Simulation summary

Task: estimate the r²SCAN result for SrCaSi in Pnma (at 600 K).
Answer: median phonon mean free path for heat conduction 14 nm, κ-weighted median phonon speed 2.4 km s⁻¹ and thermal-conductivity-weighted median phonon lifetime 5.4 ps

Task: estimate the r²SCAN with spin–orbit coupling result for SrY₂Se₄ in Pnma.
Answer: valence-band spin splitting Δv 0.00 meV, valence-band spin-splitting constant 0.00 eV Å, SOC-induced conduction-band spin splitting 0.00 meV and spin-splitting coefficient αCB 0.00 eV Å

Q: What does HSE give for Cs₃At₂Br in P3̄m1?
A: The calculated minimum direct energy gap is 4.24 eV, the calculated E_gap with SO coupling is 3.38 eV and the calculated minimum vertical band gap in the presence of SOC is 3.38 eV.

Task: estimate the r²SCAN result for the 99Ru Mössbauer spectrum of La4RuPd2 in C2/m.
Answer: chemical isomer shift of Ru relative to ruthenium metal 0.40 mm/s, Ru quadrupole coupling constant 0.47 mm/s, ruthenium electric field gradient (Vzz) 6.02 ×10²¹ V/m² and Ru quadrupolar asymmetry parameter ηQ 0.12

Q: What does r²SCAN+rVV10 give for the Hg_Zn + Zn_Hg antisite pair in ordered Hg₀.₅Zn₀.₅Te in I4̄2d (charge: 0)?
A: The formation energy of a close antisite pair is 0.11 eV.

Task: estimate the GGA-PBEsol result for Ag₂Zn₂AlGaTe₆ in P1.
Answer: min. optical phonon freq. at Γ (imag. as negative) 32.31 cm-1

Q: What does HSE give for a Rh atom occupying a Co lattice site in AgCoF₄ in P2/m (1 in 4)?
A: The calculated highest occupied to lowest unoccupied eigenvalue gap is 1.490 eV, the M_tot per cell is 4 μB and the max. atomic spin moment ms is 3.225 μB.

Q: What does r²SCAN+rVV10 give for NbRh₃(100) (Pm3̄m)/TiC(100) (Fm3̄m)?
A: The work of separation is 3.81 J/m², the shortest nearest-neighbor distance across the interface is 2.06 Å and the contact potential is 0.282 eV.

Q: What does r²SCAN give for niobium(III) oxide in R3̄?
A: The rms vibrational amplitude of niobium along a single axis at T = 0 K is 0.030 Å and the rms vibrational amplitude of oxygen along a single axis at T = 0 K is 0.054 Å.

Q: What does GGA-PBEsol give for Ti2PtAl3 in P63/mmc (+2% biaxial strain in the (0001) plane)?
A: The a-axis length is 5.245 Å, the lattice constant c is 7.958 Å, the ρ is 6.513 g/cm³, the average distance from each atom to its closest neighbor is 2.629 Å, the shortest Pt–neighbor distance in the first coordination shell is 2.526 Å and the maximum first-shell Pt–neighbour separation r_max is 2.526 Å.

Task: estimate the HSE result for NaSrHfSbO6 in F-43m.
Answer: calculated bandgap 5.46 eV

Q: What does HSE06 with spin–orbit coupling give for holes in Ba₂MgS₃ in Pnma?
A: The S (300 K, doping 1e+18 cm⁻³) is 530 μV K⁻¹, the S (300 K, doping 1e+19 cm⁻³) is 335 μV K⁻¹, the S (300 K, doping 1e+20 cm⁻³) is 164 μV K⁻¹ and the S (300 K, doping 1e+21 cm⁻³) is 55 μV K⁻¹.

Task: estimate the DFT-LDA result for Sr₂MnBr₆ in R3̄ (remark: doubtful: it includes the strain energy of another functional's geometry).
Answer: E_f -1.85 eV per atom

Q: What does HSE give for ordered Sr₀.₅Ca₀.₅O₂ in C2?
A: The calculated bandgap is 5.08 eV.

Task: estimate the HSE result for a substitutionally disordered alloy of Sc₀.₈₇₅Lu₀.₁₂₅VO₄ in I4₁/amd.
Answer: calculated E_gap with SO coupling 4.19 eV and calculated Eg bowing factor 0.09 eV

Q: What does HSE give for Rb₃PbF₆ in P2₁/c?
A: The calculated minimum direct energy gap is 1.43 eV, the ρ is 4.38 g/cm³ and the decomposition energy ΔEd (compound minus competing phases) is 33 meV/atom.

Task: estimate the HSE result for the (010) RuSbAs surface in P2₁/c (16.1 Å film).
Answer: surface ionization potential 5.16 eV

Task: estimate the r²SCAN result for K₄Sc₃GaO₈ in R3̄m.
Answer: cell volume per atom 13.3 A^3/atom

Task: estimate the GGA-PBEsol result for Pb₅S₂SeTe₂ in I4mm.
Answer: harmonic mean of the directional hole effective masses 0.258 m_0

Task: estimate the r²SCAN result for K₁₅In₇Ir₈O₃₀ in P1̄.
Answer: magnetization M 0.00 Bohr magnetons per atom

Task: estimate the r²SCAN+U+rVV10 result for TlSrTiBr6 in Cc.
Answer: Ti–Br nearest-neighbor distance 2.57 Å, Sr–Br nearest-neighbor distance 3.07 Å and Tl–Br nearest-neighbor distance 3.20 Å

Task: estimate the r²SCAN result for Fe3Ni8 in C2/m.
Answer: ρ 8.85 g/cm³, decomposition energy ΔEd (compound minus competing phases) 33 meV/atom, cohesive energy per atom 4.75 eV per atom and density of states at the Fermi level 0.81 per eV per atom

Task: estimate the r²SCAN result for wurtz-stannite Ag₂CdSiS₄ (+1.6% biaxial strain in the (010) plane, other dimensions held).
Answer: min. optical phonon freq. at Γ (imag. as negative) 33.90 cm-1

Task: estimate the r²SCAN+rVV10 shifted to the HSE06 gap result for carbonyl diazide in Pnma.
Answer: static index of refraction (electronic only) 1.83, optical dielectric constant 3.35, refractive index at 589 nm 1.88, long-wavelength birefringence 0.696, refractive-index anisotropy at 589 nm 0.770 and Abbe number 21